Calculated properties

Within SevenNet-0 (machine-learned potential), trigonal Ti₄Mo₂CN (space group P3̄m1, no. 164) (remark: doubtful: it relaxed to a cell whose proportions differ from the given one's by over 8%) is found to have a unit-cell volume of 107.8 Å³ and a number of formula units Z of 1.
Cu3Au3Sn2 (space group P-6m2) was studied in MACE-MPA-0 (machine-learned potential), where its cell volume V (8 atoms) equals 140.3 Å³.
Within DFT (PBEsol), tetragonal ScGeSe (space group P4/nmm, no. 129) is found to have a volume of the unit cell (Z = 2) of 113.3 Å³.
Ga3Sb2 (space group R-3m) was studied in MACE-MPA-0 (machine-learned potential), where its unit cell volume (hexagonal axes) equals 349.9 Å³, its number of formula units Z equals 3 and its volume per atom equals 23.33 Å³.
Within SevenNet-l3i5 (machine-learned potential), trigonal Nb₂GeC (space group P3m1, no. 156) is found to have a cell volume (4 atoms) of 68.53 Å³ and a volume per atom of 17.13 Å³.
Within SevenNet-l3i5 (machine-learned potential), monoclinic SnSiO₃ (space group Cm, no. 8) is found to have a cell volume (Z = 4) of 274.8 Å³.
triclinic NF₃·HF (space group P1̄, no. 2) was studied in r²SCAN+rVV10, where its unit cell volume equals 144.5 Å³, its number of formula units Z equals 2 and its volume per atom equals 12.04 Å³.
trigonal Y₉In₃N₂ (space group P3̄m1, no. 164) was studied in r2SCAN meta-GGA, where its unit cell volume (Z = 1) equals 340.8 Å³.